Computed values

Q: What does r2SCAN meta-GGA give for Ta4Rh in No. 87 (+3% (001) biaxial strain)?
A: The average volume per atom is 18 Å³/atom.

Q: What does r2SCAN meta-GGA give for fluorite europium difluoride?
A: The net spin moment is 2.3 Bohr magnetons per atom.